Simulation summary

Compound & Symmetry & Case & Theory & Remark & Result \\
\hline
α-Al₂O₃ & No. 167 & pair made of a Zr dopant on an Al site and a C dopant on an Al site & r2SCAN & - & binding energy of the complex (C_Al⁺¹ + Zr_Al⁺¹ → (C_Al–Zr_Al)⁺², positive if bound) 0.64 eV \\
HfO2 & Pca21 & Mg on Hf's site next to a vacancy of O & HSE06 & - & binding energy of the complex (Mg_Hf⁻² + V_O⁺² → (Mg_Hf–V_O)⁰, positive if bound) 1.59 eV; binding energy of the complex (Mg_Hf⁻² + V_O⁺¹ → (Mg_Hf–V_O)⁻¹, positive if bound) 0.82 eV; binding energy of the complex (Mg_Hf⁻² + V_O⁰ → (Mg_Hf–V_O)⁻², positive if bound) 0.08 eV \\
HfZrO4 & Pc & La on Hf's site next to La on Zr's site, an ordered alloy & r2SCAN & - & binding energy of the complex (La_Hf⁰ + La_Zr⁰ → (La_Hf–La_Zr)⁰, positive if bound) 0.33 eV; binding energy of the complex (La_Hf⁻¹ + La_Zr⁻¹ → (La_Hf–La_Zr)⁻², positive if bound) -0.06 eV \\
alpha-quartz O₂Si & No. 154 & oxygen divacancy & r2SCAN & - & binding energy of the complex (V_O⁰ + V_O⁰ → (V_O–V_O)⁰, positive if bound) 0.18 eV; binding energy of the complex (V_O⁻¹ + V_O⁰ → (V_O–V_O)⁻¹, positive if bound) 0.61 eV \\
4H-CSi & - & pair made of a N dopant on a C site and an As dopant on a Si site & HSE06 & - & binding energy of the complex (As_Si⁺¹ + N_C⁺¹ → (As_Si–N_C)⁺², positive if bound) -1.06 eV; binding energy of the complex (As_Si⁺¹ + N_C⁺¹ + e⁻ → (As_Si–N_C)⁺¹, positive if bound) 0.26 eV; binding energy of the complex (As_Si⁺¹ + N_C⁺¹ + 2 e⁻ → (As_Si–N_C)⁰, positive if bound) 1.57 eV \\
wurtzite GaN & - & pair made of a Mg dopant on a Ga site and a Ca dopant on a Ga site & HSE06 & - & binding energy of the complex (Ca_Ga⁰ + Mg_Ga⁰ → (Ca_Ga–Mg_Ga)⁰, positive if bound) 0.52 eV; binding energy of the complex (Ca_Ga⁰ + Mg_Ga⁻¹ → (Ca_Ga–Mg_Ga)⁻¹, positive if bound) 0.27 eV; binding energy of the complex (Ca_Ga⁻¹ + Mg_Ga⁻¹ → (Ca_Ga–Mg_Ga)⁻², positive if bound) -0.52 eV \\
C-type O₃Sc₂ & - & pair made of a Zr dopant on a Sc site and a N dopant on an O site & HSE06 & - & binding energy of the complex (E_F at midgap, positive if bound) 0.63 eV; binding energy of the complex (E_F at the CBM, positive if bound) 0.11 eV; binding energy of the complex (neutral defects, positive if bound) 3.68 eV \\
zinc-blende AsGa & - & pair made of a Te dopant on an As site and a Mg dopant on a Ga site & HSE06 & - & binding energy of the complex (Mg_Ga⁻¹ + Te_As⁺¹ → (Mg_Ga–Te_As)⁰, positive if bound) 0.46 eV \\
monoclinic O₂Zr & No. 14 & pair made of a Ge dopant on a Zr site and a Ga dopant on a Zr site & PBE0 & the host may rearrange around Ga_Zr–Ge_Zr(+2); the host may rearrange around Ga_Zr(+1); a level of Ga_Zr–Ge_Zr may be missing & binding energy of the complex (Ga_Zr⁺¹ + Ge_Zr⁺¹ → (Ga_Zr–Ge_Zr)⁺², positive if bound) 0.45 eV \\
monoclinic Ga₂O₃ & - & pair made of a S dopant on an O site and a C dopant on an O site & r2SCAN & C_O–S_O(+6) may not be converged; the host may rearrange around C_O–S_O(+6) & binding energy of the complex (C_O⁺⁴ + S_O⁺² → (C_O–S_O)⁺⁶, positive if bound) -1.03 eV \\
hexagonal La2O3 & P-3m1 & Ge on La's site next to Hf on La's site & PBE0 & the host may rearrange around Ge_La–Hf_La(-2) & binding energy of the complex (Ge_La⁻³ + Hf_La⁺¹ → (Ge_La–Hf_La)⁻², positive if bound) 0.82 eV \\
diamond cubic Si & Fd-3m & Al on Si's site next to interstitial Cu & HSE06 & - & binding energy of the complex (Al_Si⁻¹ + Cuᵢ⁺¹ → (Al_Si–Cuᵢ)⁰, positive if bound) 0.61 eV \\
GaInO₄Zn & No. 10 & pair made of a missing Zn atom and a Li dopant on a Zn site, ordered alloy structure & HSE06 & the host may rearrange around Li_Zn–v_Zn(0); the host may rearrange around v_Zn(0) & binding energy of the complex (neutral defects, positive if bound) 1.38 eV \\
hafnon (HfO₄Si) & - & pair made of a P dopant on a Si site and a N dopant on an O site & r2SCAN & N_O–P_Si(+5) may not be converged & binding energy of the complex (N_O⁺⁴ + P_Si⁺¹ → (N_O–P_Si)⁺⁵, positive if bound) -0.62 eV \\
bixbyite In2O3 & Ia-3 & F on O's site next to Si on In's site & r2SCAN & - & binding energy of the complex (F_O⁺¹ + Si_In⁺¹ → (F_O–Si_In)⁺², positive if bound) 0.13 eV \\
β-N₄Si₃ & - & pair made of a missing N atom and an O dopant on a N site & r2SCAN & - & binding energy of the complex (O_N⁺¹ + V_N⁺¹ → (O_N–V_N)⁺², positive if bound) -0.43 eV; binding energy of the complex (O_N⁺¹ + V_N⁻¹ → (O_N–V_N)⁰, positive if bound) 1.51 eV \\